DFT-r2SCAN run on Zn4CdS4Se in R3m finished: average electron effective mass = 0.17 m_e
DFT-r2SCAN run on Au12Cu6Ge in R-3 finished: Fermi-level DOS projected onto Cu 3d orbitals (per eV per Cu atom) = 0.10, Fermi-level DOS projected onto Au 5d orbitals (per eV per Au atom) = 0.085, Fermi-level DOS projected onto Ge 4s orbitals (per eV per Ge atom) = 0.078, Fermi-level DOS projected onto Ge 4p orbitals (per eV per Ge atom) = 0.62
MS-PBEl run on ZrSc2Ba3S5O4 in P1 finished: calculated bandgap = 2.25 eV
DFT-HSE06 run on CrTlGeS3 in P2_1/m finished: calculated bandgap = 0.67 eV
DFT-r2SCAN run on Mg2SeTe in R-3m finished: cell volume per atom = 23.4 A^3/atom
DFT-r2SCAN run on FeMnN2 in I-42d finished: principal component of the electric field gradient at the manganese site = -1.34 ×10²¹ V/m², EFG asymmetry parameter η at the Mn site = 0.00, magnitude of e²qQ/h at the Mn site = 10.7 MHz, highest pure quadrupole resonance frequency of manganese = 3.21 MHz, principal component of the electric field gradient at the iron site = 0.60 ×10²¹ V/m², EFG asymmetry parameter η at the Fe site = 0.00
MACE-MPA-0 (machine-learned potential) run on NiRuMo2 in Pmm2 finished: formation enthalpy = 0.02 eV/atom
r²SCAN+rVV10 run on P-3m1 MgCl2(0001) on R-3 ScCl3(0001) finished: work of interfacial separation = 0.187 J/m^2, shortest distance across the interface = 3.65 angstrom, interface dipole = 0.00497 eV
MACE-MPA-0 (machine-learned potential) run on NiNbB in P-62m finished: G_VRH = 106.2 GPa, Young's modulus (Voigt–Reuss–Hill average) = 274.7 GPa, single-crystal elastic constant C11 = 351.2 GPa, single-crystal elastic constant C12 = 148.1 GPa, single-crystal elastic constant C13 = 176.1 GPa, single-crystal elastic constant C33 = 295.2 GPa
DFT-r2SCAN run on ZrTi2S in Pnma finished: R(450 nm) = 54 %, R(550 nm) = 54 %, R(633 nm) = 55 %, R(650 nm) = 55 %
r²SCANh run on ZnAlON in Pca21 finished: εs = 8.4
r²SCAN+rVV10 run on Mn2ZrYC2 (0 0 1) in P-4m2 finished: surface energy σ = 2.00 J/m^2
DFT-HSE06 run on Al4PAs3 in Pmn2_1, Be replacing Al (Be_Al) (site 3 of 4), 1/16 substitution finished: calculated max. energy gap near EF = 1.952 eV, calculated E_gap (HOMO-LUMO) = 0.000 eV
DFT-r2SCAN run on ZnNi2Mg3La2 in Cm finished: hyperbolic window width = 0.00 eV, mean imaginary part of the interband dielectric function from 800 to 2500 nm = 34
rev-vdW-DF2 run on Zr3C2 in P-3m1, (11-20) in-plane biaxial strain of +1.5% finished: min. optical phonon freq. at Γ (imag. as negative) = 117.4 1/cm
r²SCAN + SOC run on PbK2TeO6 in R3 finished: spin splitting ΔEVB = 11 meV, spin splitting of the conduction band = 0.00 meV
PET-OMat-S (machine-learned potential) run on BaKSb in P-62m finished: B0 = 22 GPa
r²SCAN with HSE06 band edges run on dmitryivanovite (Al2CaO4), Al self-interstitial (Al_i) (remark: further charges may be stable) finished: zero-phonon energy for hole capture at a centre of charge +1 = 4.52 eV, reorganisation energy λ for hole capture by a centre of charge +1 = 1.89 eV, ⟨ħω⟩ (h⁺ capture, initial q = +1) = 60 meV, lower bound to the Huang-Rhys S factor for hole capture at a centre in charge state +1 = 31.2, classical energy barrier for hole capture by multiphonon emission at charge +1 = 0.92 eV, vertical emission energy for radiative hole capture by the +1 state = 2.63 eV
DFT-r2SCAN run on Al4Pd4Ca3 in I-43m finished: nearest-neighbour Pd–Al distance = 2.43 angstrom, nearest-neighbour Ca–Pd distance = 3.17 angstrom
DFT-PBEsol run on NiSrH6 in R-3m, neutral missing Sr atom (v_Sr), 32 atoms per supercell finished: calculated max. energy gap near EF = 0.489 eV, calculated E_gap (HOMO-LUMO) = 0.000 eV
DFT-r2SCAN run on SnCaN2 in R-3m finished: mass density = 5.94 g/cm³, ΔE vs. competing phases = -85 meV per atom, cohesion energy = 4.33 eV/atom
DFT-HSE06 run on AcNbVO6 in C2 finished: calculated minimum direct band gap = 3.05 eV, bandgap calculated with spin–orbit coupling (SOC) = 3.01 eV
DFT-r2SCAN run on CuSc2 in Pnma finished: ρλ along the worst axis = 42.4 ×10⁻¹⁶ Ω m²
BLYP run on cotunnite-type MnF2 in Pnma (remark: not the ground state) finished: maximum site-projected spin moment = 4.636 μ_B [expt.: MnF2 (rutile, P42/mnm): ordered moment = 5 μB (for Mn)]
r²SCAN with HSE06 band edges run on V2Sr2O7 in C2/m, W replacing vanadium (W_V), at the chemical potential limit most favorable to the defect finished: defect formation energy at the valence band maximum (q = 0) = 2.22 eV
HSE06 + SOC run on In0.5625Al0.1875Ga0.25As/In0.3125Al0.6875As0.875Sb0.125 heterostructure, pseudomorphic on InP(001) finished: conduction band discontinuity ΔEc (positive if higher in In0.3125Al0.6875As0.875Sb0.125) = 0.607 eV, valence band discontinuity ΔEv (positive if higher in In0.5625Al0.1875Ga0.25As) = 0.0464 eV, calculated band gap of In0.5625Al0.1875Ga0.25As = 0.882 eV, calculated band gap of In0.3125Al0.6875As0.875Sb0.125 = 1.53 eV
MEAM (force field) run on Ni2Mn in C2/m, uniaxially strained by +0.75% along [010] finished: E(ε) − E(0) = 0.354 meV per atom, σ_uniaxial (tensile > 0) = 1.305 GPa
DFT-r2SCAN run on InAuPd3 in C2/c finished: average nearest-neighbor distance around Au (CN = 12) = 2.853 angstrom
G0W0 from r²SCAN run on CaBeC2O6 in C2 finished: calculated Eg,dir − Eg (G0W0, no excitonic effects) = 0.18 eV
DFT-r2SCAN run on K2Ti(O2)F4·H2O in P21/c finished: energy above hull (E_hull) = 66 meV per atom, cohesion energy = 4.38 eV/atom, mass density = 2.68 g/cm³
DFT-PBEsol run on Zr2BC in Cmcm finished: min. optical phonon freq. at Γ (imag. as negative) = 117.1 1/cm
r²SCAN+rVV10 shifted to the HSE06 gap run on C16H12BClN2 in P21 finished: refractive index in the long-wavelength limit = 1.94, clamped-ion dielectric permittivity ε(∞) = 3.78, RI at 589 nm = 2.06, long-wavelength Δn = 0.330, birefringence Δn at 589 nm = 0.392, photon energy hν at the 1 per micron onset of direct absorption = 3.09 eV